Computed values

We ran r2SCAN+rVV10 on a tetragonal SnO(001)/orthorhombic antiperovskite Ba3GeO(010) junction and found that its work of separation is 0.49 J/m² and its shortest distance across is 3.76 Å.
When a Tl(0001)/KCl(001) stack is calculated with r2SCAN+rVV10 (remark: this method failed a lab check: a work of adhesion's change between two substrates), the work of separation is 0.250 J/m², the work of adhesion (at most twice the metal's surface energy) is 0.251 J/m² and the contact angle is 118 degrees.
When a cubic ZnTe(110)/cubic BeS(110) junction is calculated with r2SCAN+rVV10, the work of separation is 0.180 J/m², the shortest distance across is 3.56 Å and the interface dipole is -0.142 eV.
When a tetragonal TiAl3(112)/bixbyite Gd2O3(110) junction is calculated with r2SCAN+rVV10 (remark: this method failed a lab check: work of separation), the work of separation is 1.21 J/m².
When a half-Heusler YNiSb(110)/cubic pyrochlore Ca2Nb2O7(110) junction is calculated with r2SCAN+rVV10, the work of separation is 0.881 J/m², the shortest distance across is 1.96 Å and the interface dipole is 0.519 eV.
We ran r2SCAN+rVV10 on a corundum-type Mg4Nb2O9(0001)/cubic CdTe(111)B junction and found that its work of separation is 0.75 J/m², its shortest distance across is 2.23 Å and its interface dipole is -0.49 eV.
We ran r2SCAN+rVV10 on a monoclinic ZrSe3(001)/orthorhombic CdP2(100) junction and found that its work of separation is 0.33 J/m², its shortest distance across is 2.82 Å and its interface dipole is 0.16 eV.
We ran r2SCAN+rVV10 on a cubic SrTiO3(100)/B1 MgO(100) junction and found that its work of separation is 0.751 J/m², its shortest distance across is 1.93 Å and its interface dipole is 0.407 eV.
When a face-centered cubic Pt(111)/monoclinic V2O5(001) junction is calculated with r2SCAN+rVV10 (remark: this method failed a lab check: work of separation), the work of separation is 0.712 J/m².
We ran r2SCAN+rVV10 on Cmcm Sr3Sn2O7(100) on Pm-3m SrTiO3(110), fit 3 and found that its work of separation is 1.01 J/m², its shortest distance across is 1.81 Å and its interface dipole is -2.80 eV.
When P63/mmc C(0001) on Fm-3m Au(111) is calculated with r2SCAN+rVV10, the work of separation is 0.506 J/m², the shortest distance across is 3.43 Å and the contact potential is -0.752 eV.
We ran r2SCAN+rVV10 on a cubic NdSe(100)/monoclinic Ni3Sn4(001) junction and found that its work of separation is 1.55 J/m², its shortest distance across is 2.47 Å and its contact potential is -1.84 eV.
When a Cu(111)/Bi2O3(−101) stack is calculated with r2SCAN+rVV10 (remark: this method failed a lab check: a work of adhesion's change between two substrates), the work of separation is 0.76 J/m², the work of adhesion (at most twice the metal's surface energy) is 0.76 J/m² and the contact angle is 126 degrees.
We ran r2SCAN+rVV10 on a hexagonal Hf(10-11)/orthorhombic SrHfO3(001) junction (remark: this method failed a lab check: work of separation) and found that its work of separation is 2.15 J/m².
When a rhombohedral Ti8C5(01-12)/body-centered cubic W(100) junction is calculated with r2SCAN+rVV10, the work of separation is 6.42 J/m², the shortest distance across is 2.02 Å and the contact potential is -0.393 eV.
We ran r2SCAN+rVV10 on a 3C-Ag(111)/orthorhombic MgTi2O5(001) junction (remark: this method failed a lab check: work of separation) and found that its work of separation is 0.687 J/m².